DFT results

At the DFT-r2SCAN level, BaZnMo2O8 (P-3m1) shows a modulus of rigidity (G) of 21.4 GPa, an E of 57.7 GPa, a Poisson's ratio of 0.35, a crystal density of 4.29 g cm⁻³, a K of 62.6 GPa and a Ranganathan–Ostoja-Starzewski anisotropy index of 0.44.

According to DFT-r2SCAN, Cu2ZrRuO6 (P2/m) has a net spin moment of 0.04 μ_B/atom.

According to DFT-r2SCAN, Li2CuF5 (C2/c) has a principal EFG component Vzz at the Li site of 0.052 ×10²¹ V/m², a (Vxx − Vyy)/Vzz at the Li site of 0.53, a Li quadrupolar coupling magnitude of 0.050 MHz, a highest pure quadrupole resonance frequency of lithium of 0.026 MHz, a principal EFG component Vzz at the Cu site of 6.62 ×10²¹ V/m² and a (Vxx − Vyy)/Vzz at the Cu site of 0.35.

According to r2SCAN+U, CoV5O12 (P1) has a highest phonon frequency ω_max of 971 cm-1, a highest zone-center longitudinal optical phonon frequency of 953 cm-1, an average phonon frequency of 387 cm-1, an equivalent Debye temperature for the first phonon frequency moment of 743 K, a widest phononic band gap of 69 cm-1 and a ZPE of 72.0 meV per atom.

According to PBEsol+DMFT, ZrMoN (P4/nmm) has a maximum dynamically screened moment of a d shell in the paramagnetic state of 0.091 μB, a maximum short-time (τ = 0) d-shell moment of 1.737 μB and a mass enhancement m*/m of 1.076.

According to DFT-HSE06, ordered Mg0.5Hg0.25Zn0.25S (P3m1) has a formation energy per atom of -1.05 eV atom⁻¹.

According to DFT-r2SCAN, TiTaAl6 (P4/mmm) has a N(E) within ~0.2 eV of EF of 0.258 states/eV per atom.

According to r2SCAN+rVV10 and HSE06, BiCu3O2(SeO3)2Cl francisite has a frequency of the most intense IR-active phonon of 670 cm-1, an IIR of the strongest band of 1729 km/mol, a total integrated IR intensity of 7703 km/mol and a maximum polar LO phonon wavenumber of 835 cm-1.

According to DFT-r2SCAN, Na2ZnS2 (Ibam) (T/K = 300) has a lattice thermal conductivity κL of 1.4 W/m·K, a lattice thermal conductivity without isotope scattering of 1.4 W/m·K, a lattice thermal conductivity at a grain size of 100 nm of 1.1 W/m·K, a lattice thermal diffusivity αL of 0.75 mm²/s, a CV per unit volume of 1.86 MJ/(m³ K) and an anharmonic phonon line width in % of frequency (heat-capacity-weighted average) of 6.5.

According to DFT-r2SCAN, Sr3CaMn2O5S2 (I-4m2) has a calculated bandgap energy of 1.05 eV.

At the DFT-r2SCAN level, LaMgNi2Ge2 (P-3m1) shows a reflectivity for light of wavelength 450 nm of 41 %, a reflectivity for light of wavelength 550 nm of 40 %, a reflectivity for light of wavelength 633 nm of 41 % and a reflectivity for light of wavelength 650 nm of 43 %.

At the DFT-r2SCAN level, Y2TaRh4Ge3 (P-4m2) shows a worst-axis ρ0λ of 87.6 ×10⁻¹⁶ Ω m².

At the r2SCAN+rVV10 with HSE06 band edges level, P-1 HfZrO4(001) [baddeleyite (001)]/P4_2/nmc HfO2(001) shows a valence band offset Ev(HfZrO4) − Ev(HfO2) of 0.33 eV and a conduction band offset Ec(HfZrO4) − Ec(HfO2) of -0.61 eV.

At the DFT-r2SCAN level, ordered LaGa0.5Al3.5 (P-4m2) shows a CIELAB lightness of 82, a CIELAB red-green coordinate a* of 3, a b* of -4 and a CIELAB chroma C* of 5.

According to r2SCAN+rVV10, Ra2NiSb2 (C2/m) has a ratio of absorption cross-section to particle volume for a small sphere suspended in water at wavelengths of 400 to 700 nm of 18 μm²/μm³ and a ratio of absorption cross-section to particle volume for a small sphere suspended in water at wavelengths of 700 to 1350 nm of 5.8 μm²/μm³.

According to DFT-HSE06, ordered ZnSn0.5Si0.5N2 (Pc) has a calculated minimum direct band gap of 2.98 eV and a calculated energy gap including spin-orbit interaction of 2.89 eV.

According to PBEsol+D3(BJ), A7 P (R-3m) (+0.5% uniaxial deformation along [1-100]) has a N(E) within ~0.2 eV of EF of 0.185 states/eV per atom and an avg. Fermi velocity vF of 6.346 10⁵ m/s.

According to DFT-r2SCAN, In2BP3O12 (P6_3/m) has a modulus of rigidity (G) of 38.2 GPa, an E of 96.2 GPa, a Poisson's ratio of 0.26, a crystal density of 3.84 g cm⁻³, a K of 66.4 GPa and a Ranganathan–Ostoja-Starzewski anisotropy index of 0.70. Measurements on In2BP3O12 (hexagonal) find a density of 3.901 g/cm³ (calculated from X-ray cell).

At the DFT-r2SCAN level, an O monovacancy complexed with F at the O position in zircon-type HfSiO4 shows a (+3/+1) thermodynamic transition level above the valence band edge of 2.34 eV, a (+1/-1) thermodynamic transition level above the valence band edge of 4.76 eV, a (-1/-2) thermodynamic transition level above the valence band edge of 5.31 eV and a (-2/-3) thermodynamic transition level above the valence band edge of 5.84 eV.

At the r2SCAN shifted to the HSE06 gap level, La2HfO5 (C2/c) shows an index of refraction at 589 nm almost perpendicular to the ab-plane of 2.02, a refractive index along the b axis at 589 nm of 2.05 and a refractive index at 589 nm in a direction 5° from the a axis of 2.06.

According to DFT-r2SCAN, La3Ag4Si4 (Immm) has an imaginary part of the interband dielectric function at 3 eV of 16 and an imaginary part of the interband dielectric function at 5 eV of 8.2.

According to r2SCAN+rVV10, Ta2PdTe6 (C2/m) has an exfoliation energy normalised by in-plane area of 21.7 meV Å⁻², an E_exf of 89 meV per atom, a density of states D(EF) of the free-standing layer of 0.20 per eV per atom, a band overlap energy of an isolated layer of 0.22 eV and a monolayer WF of 4.84 eV.

At the r2SCAN+rVV10 level, F-43m AlAs(100)/F-43m BeTe(100), fit 2 shows a valence band offset Ev(AlAs) − Ev(BeTe) of -0.68 eV.

According to DFT-HSE06, SrCaZrPbO6 (R3) has a calculated Eg^dir of 4.090 eV.